First-principles data

Formula & Symmetry & Method & Volume [Å3/atom] \\
\hline
U$_{2}$Mn$_{2}$C$_{3}$ & #12 & r2SCAN & 12.1 \\